Calculated properties

stannite-type Cu₂MgSnSe₄ | HSE06 | calculated least direct gap 0.96 eV | calculated band gap with spin-orbit coupling 0.88 eV | calculated least direct gap with spin-orbit coupling 0.88 eV
Mn2 O7 Y2 (Fd3̄m) | HSE06 | calculated least direct gap 2.64 eV